Simulation summary

compound; space group; method; remark; result; experiment
tetragonal Cs₂GeI₂Cl₄; I4/mmm; r2SCAN+rVV10; -; "energy above the convex hull 29 meV atom⁻¹; cohesive energy per atom 2.99 eV/atom; calculated density 4.12 g/cc; formation energy per atom including spin-orbit coupling -1.454 eV/atom"; -
monoclinic Na₄NiU₃N₈; C2/m; r²SCAN; -; "energy above the convex hull 81 meV atom⁻¹; cohesive energy per atom 4.88 eV/atom; calculated density 7.23 g/cc; formation energy per atom including spin-orbit coupling -0.946 eV/atom"; -
Tb2Ti2O7; Fd-3m; r²SCAN; 4f levels left out; "energy above the convex hull 16 meV atom⁻¹; calculated density 6.74 g/cc"; density = 6700 kg/m³
CaSiTeO6; P312; r²SCAN; -; "energy above the convex hull 10 meV atom⁻¹; cohesive energy per atom 5.20 eV/atom; calculated density 4.55 g/cc; formation energy per atom including spin-orbit coupling -2.299 eV/atom"; -
monoclinic Ba₂Se₃; C2/m; r2SCAN+rVV10; -; "energy above the convex hull 70 meV atom⁻¹; cohesive energy per atom 4.39 eV/atom; calculated density 5.05 g/cc"; -
tetragonal ordered Mg₀.₅Cd₀.₅S; P4̄m2; r²SCAN; -; "energy above the convex hull 17 meV atom⁻¹; cohesive energy per atom 3.40 eV/atom; calculated density 3.48 g/cc"; -
rhombohedral Rb₄Ce₃TbS₈; R3̄m; r2SCAN+rVV10; -; "energy above the convex hull 4 meV atom⁻¹; calculated density 4.21 g/cc; M_tot (excl. Tb 4f) 0.00 μB per formula unit"; -
Ba4InTe5; I4; r2SCAN+rVV10; -; "energy above the convex hull 96 meV atom⁻¹; cohesive energy per atom 4.09 eV/atom; calculated density 5.23 g/cc; formation energy per atom including spin-orbit coupling -1.677 eV/atom"; -